Crystal & Space group & System & Method & Remark & Result \\
\hline
Co1 Ir1 Lu2 & #123 & P = 5 GPa & PBEsol+DMFT & - & electronic heat capacity coefficient γ 9.636 mJ/(mol K²) \\
Ag3 Sb1 Se4 & #121 & - & r2SCAN+rVV10 & - & energy above hull 52 meV/atom; cohesive energy 3.01 eV/atom; states at Fermi level 0.004 per eV per atom; unenhanced Sommerfeld coefficient 0.08 mJ/(mol K²); density 5.82 g/cm³; formation energy with spin-orbit coupling -0.113 eV/atom \\
Co2 N1 Zr8 & #12 & - & PBEsol+DMFT at 600 K with a fixed double counting & - & magnetic ions' share of the states at the poorer edge of the gap by DMFT, taken as 0 if there is no gap or a wide band sets it 0.00 %; electronic heat capacity coefficient by DMFT 29.5 mJ/(mol K²) \\
Co3 Ge2 Si1 & #164 & - & PBEsol+DMFT & - & electronic heat capacity coefficient γ 26.316 mJ/(mol K²) \\
V2CrCo3 & Cmmm & - & r²SCAN & - & energy above hull 48 meV/atom; cohesive energy 4.56 eV/atom; states at Fermi level 0.94 per eV per atom; unenhanced Sommerfeld coefficient 13.38 mJ/(mol K²); density 7.66 g/cm³ \\
Eu4 Mg1 O12 Ti3 & #2 & - & r²SCAN & - & energy above hull 0.0 meV/atom; cohesive energy 6.33 eV/atom; states at Fermi level 1.01 per eV per atom; unenhanced Sommerfeld coefficient 47.8 mJ/(mol K²); density 6.84 g/cm³ \\
Co3 Fe1 S4 & #121 & - & PBEsol+DMFT & - & electronic heat capacity coefficient γ 30.312 mJ/(mol K²) \\
C3 Ta2 Ti2 & #12 & (001) facet, 5.2 Å thin film & PBEsol+DMFT & - & electronic heat capacity coefficient γ 18.529 mJ/(mol K²) \\
VNi2Te3 & P21/m & - & PBEsol+DMFT & - & electronic heat capacity coefficient γ 10.236 mJ/(mol K²) \\
Pd3 Rh1 & #59 & - & PBEsol+DMFT & - & electronic heat capacity coefficient γ 32.108 mJ/(mol K²) \\
Ni1 Pd3 Sn4 Zr4 & #42 & - & PBEsol+DMFT & - & electronic heat capacity coefficient γ 31.20 mJ/(mol K²) \\
Mn1 O7 P2 V1 & #5 & - & r2SCAN+U & - & isochoric heat capacity (50 K) 26 J/(mol K); isochoric heat capacity (100 K) 74 J/(mol K); isochoric heat capacity (200 K) 141 J/(mol K); isochoric heat capacity (298 K) 180 J/(mol K); isochoric heat capacity (600 K) 238 J/(mol K); isochoric heat capacity (1000 K) 258 J/(mol K) \\
Au1 Hf1 Nb1 Ti1 & #99 & - & PBEsol+DMFT & - & electronic heat capacity coefficient γ 10.300 mJ/(mol K²) \\
Ga1 Y6 Zn2 & #71 & - & r²SCAN & - & energy above hull 51 meV/atom; cohesive energy 3.70 eV/atom; states at Fermi level 0.77 per eV per atom; unenhanced Sommerfeld coefficient 16.38 mJ/(mol K²); density 5.08 g/cm³ \\
Ba3 Ga2 Pd7 & #166 & - & r²SCAN & - & energy above hull 16 meV/atom; cohesive energy 4.07 eV/atom; states at Fermi level 0.32 per eV per atom; unenhanced Sommerfeld coefficient 9.1 mJ/(mol K²); density 8.69 g/cm³ \\
RuBr3 & C2/m & - & PBEsol+DMFT & - & electronic heat capacity coefficient γ 47.04 mJ/(mol K²) \\
Ir3 Sn7 & #229 & - & r2SCAN, harmonic, at constant volume & - & harmonic heat capacity at 298 K by r2SCAN 241 J/(mol K) \\
Au3 La1 Sc2 & #123 & - & r²SCAN & - & energy above hull 29 meV/atom; cohesive energy 4.55 eV/atom; states at Fermi level 0.66 per eV per atom; unenhanced Sommerfeld coefficient 9.36 mJ/(mol K²); density 10.57 g/cm³; formation energy with spin-orbit coupling -0.877 eV/atom \\
Nb1 Sc2 Zn1 & #123 & (110) facet, 6.5 Å thin film & PBEsol+DMFT & - & electronic heat capacity coefficient γ 10.412 mJ/(mol K²) \\
a-Zr$_{0.53}$Ta$_{0.47}$O$_{2.23}$ & - & - & r2SCAN+rVV10 & a learned potential made the glass & vibrational entropy at 300 K 2.36 k_B per atom; zero-point energy 70.0 meV/atom \\
Ni1 Te6 Ti3 & #148 & - & PBEsol+DMFT & - & electronic heat capacity coefficient γ 18.15 mJ/(mol K²) \\
Ga1 Ge1 Pt2 Y1 & #129 & - & r²SCAN & - & energy above hull 16 meV/atom; cohesive energy 5.45 eV/atom; states at Fermi level 0.50 per eV per atom; unenhanced Sommerfeld coefficient 5.90 mJ/(mol K²); density 11.28 g/cm³; formation energy with spin-orbit coupling -0.992 eV/atom \\
Ag1 La8 & #139 & - & r²SCAN & - & energy above hull 76 meV/atom; cohesive energy 3.80 eV/atom; states at Fermi level 1.37 per eV per atom; unenhanced Sommerfeld coefficient 28.98 mJ/(mol K²); density 6.62 g/cm³ \\
La2 S1 Se1 Te4 & #38 & - & r2SCAN+rVV10 & - & isochoric heat capacity (50 K) 92.8 J/(mol K); isochoric heat capacity (100 K) 156.8 J/(mol K); isochoric heat capacity (200 K) 187.2 J/(mol K); isochoric heat capacity (298 K) 193.6 J/(mol K); isochoric heat capacity (600 K) 198.4 J/(mol K); isochoric heat capacity (1000 K) 199.2 J/(mol K) \\